Calculated properties

Formula & Symmetry & Case & Theory & Remark & Result & observed \\
\hline
BaSrCd$_{4}$N$_{4}$ & C2/m & - & HSEsol & - & CBM effective mass 0.10 m_0 & - \\
ErZnAl & P63/mmc & (10-10) surface, ending in ZnAl over 2 Er & r2SCAN & - & outward relaxation of surface Zn atoms relative to the slab center 0.04 angstrom; outward relaxation of surface Al atoms relative to the slab center 0.10 angstrom & - \\
KGaSi & P-6m2 & - & PET-MAD-S 1.6 (machine-learned potential) & - & average volume per atom 27 Å3/atom & - \\
FeNiAl2 & P4/mmm & double counting: fixed, kelvin: 600 & PBEsol+DMFT at 600 K with a fixed double counting, paramagnetic & - & DMFT bandgap E$_{g}$ in the PM phase 0.0 eV; DMFT mass enhancement 1/Z 1.40; DMFT Sommerfeld coefficient C$_{el}$/T per formula unit 5.4 mJ/(mol K²); largest long-lived local moment along one axis in paramagnetic DMFT 0.30 Bohr magnetons; largest single-axis instantaneous local moment from dynamical mean-field theory 1.66 Bohr magnetons & - \\
CdZn7Se8 & F-43m & Se vacancy, site 16e at 0.87 0.87 0.87 & r2SCAN with HSE06 band edges & further charges may be stable & (2+/0) charge transition level above the VBM 1.01 eV; (2+/0) charge transition level below the CBM 1.21 eV & - \\
GaCrTaO$_{6}$ & P4$_{2}$nm & - & r2SCAN+U & - & energy above the ground-state hull 58 meV atom⁻¹; density ρ 7.09 g cm⁻³; energy of formation including the spin-orbit interaction -2.490 eV atom⁻¹ & - \\
Ba$_{2}$AgZn$_{4}$Ga$_{3}$ & P-4m2 & neutral point defect V$_{\mathrm{Ba}}$, Ba-rich conditions & r2SCAN & - & formation energy of the unrelaxed defect 3.48 eV; net moment change 0.0 Bohr magnetons & - \\
C12H22CdCl2N4S2 & P-1 & - & r2SCAN+rVV10 & - & energy separation between the two highest valence bands 0.18 eV & - \\
Sc$_{8}$Ru$_{2}$Sn & Imm2 & - & r2SCAN & - & nearest-neighbour Sc–Ru distance 2.58 angstrom; nearest-neighbour Sc–Sn distance 2.88 angstrom & - \\
InSnSb & P3m1 & - & r2SCAN & - & a-axis resistivity at 300 K 21 μΩ·cm; ρ$_{c}$(300 K) 18 μΩ·cm & - \\
hauerite (MnS$_{2}$) & - & - & BEEF-vdW, with its ensemble's spread & - & formation energy per atom -0.5 eV atom⁻¹ & formation enthalpy = -53.5 kcal/mol (298 K) \\
Ca3Ni2O6 & I4/mmm & - & r2SCAN & - & density ρ 4.33 g cm⁻³; ΔE vs. competing phases 72 meV atom⁻¹; atomisation energy per atom 5.18 eV atom⁻¹; DOS at the Fermi level 0.15 per eV per atom & - \\